[r²SCAN] Ba2AgGe2Si (Fmmm, #69): electrons per atom (filled shells, Ba 5p) = 6.0, band centre from the Fermi level (filled shells, Ba 5p) = -13.88 eV, electrons per atom (filled shells, Ag 4d) = 9.8, band centre from the Fermi level (filled shells, Ag 4d) = -5.35 eV, electrons per atom (filled shells, Ge 4s) = 1.5, band centre from the Fermi level (filled shells, Ge 4s) = -8.64 eV
[r²SCAN] La2Pt4SnSb3 (P-4m2, #115): electrons per atom (filled shells, Sb 5p) = 3.4, band centre from the Fermi level (filled shells, Sb 5p) = -4.20 eV